1. IrLaSc [P4/nmm], 193Ir Mössbauer parameters: r2SCAN isomer shift at Ir nuclei with respect to a metallic Ir absorber 2.49 mm/s
2. Cu3Ir2Sc4 [P-3m1], 193Ir Mössbauer parameters: r2SCAN isomer shift at Ir nuclei with respect to a metallic Ir absorber 2.32 mm/s
3. Br6IrTl [C2/m], 193Ir Mössbauer parameters: r²SCAN+rVV10 isomer shift at Ir nuclei with respect to a metallic Ir absorber -1.64 mm/s
4. Fe3Ir [P4/mmm], 193Ir Mössbauer parameters: r2SCAN isomer shift at Ir nuclei with respect to a metallic Ir absorber 0.70 mm/s
5. CaMg2Ir [Pnma], 193Ir Mössbauer spectrum: r2SCAN isomer shift at Ir nuclei with respect to a metallic Ir absorber 1.41 mm/s
6. Ba2IrSnN [P4/mmm], 193Ir Mössbauer spectrum: r²SCAN+rVV10 isomer shift at Ir nuclei with respect to a metallic Ir absorber 1.81 mm/s
7. IrSe2F [R3m], 193Ir Mössbauer spectrum: r²SCAN+rVV10 isomer shift at Ir nuclei with respect to a metallic Ir absorber -0.29 mm/s
8. Ca2AgIrO6 [P1], 193Ir Mössbauer spectrum: r2SCAN isomer shift at Ir nuclei with respect to a metallic Ir absorber 0.91 mm/s